First-principles data

[r2SCAN+rVV10] AgInSiSe4 in I-4: bulk modulus = 34 GPa
[DFT-r2SCAN] Zr2As in Pnma: bulk modulus = 129 GPa
[BLYP] otavite (CdCO3) in R-3c: bulk modulus = 83 GPa [experiment: bulk modulus = 97 GPa]
[DFT-PBEsol] CaMg2P2 in P-3m1: bulk modulus = 60 GPa
[DFT-r2SCAN] CaNi2O4 in P21/m: bulk modulus = 144 GPa
[PET-MAD-S 1.6 (machine-learned potential)] K2Li4AsSb in Pmm2: bulk modulus = 21 GPa
[DFT-PBEsol] Na2ThAg2Se4 in C2/m: bulk modulus = 34 GPa
[DFT-r2SCAN] Y2NiB10 in Pbam: bulk modulus = 193 GPa
[DFT-r2SCAN] Ni5Sn in Cmmm: bulk modulus = 188 GPa
[DFT-r2SCAN] CaGe(BO3)2 in R-3: bulk modulus = 143 GPa
[DFT-r2SCAN] HfTiNbAu in P4mm: bulk modulus = 146 GPa
[DFT-r2SCAN] Sc4AsTeSe2 in P2/m: bulk modulus = 81 GPa
[DFT-r2SCAN] La2AlSi in Amm2: bulk modulus = 57 GPa
[DFT-r2SCAN] La2O2(SO4) in C2/c: bulk modulus = 111 GPa
[DFT (LDA)] Ca3SeTe2 in P-3m1: bulk modulus = 48 GPa
[DFT-PBEsol] Pd2Si in R-3m: bulk modulus = 178 GPa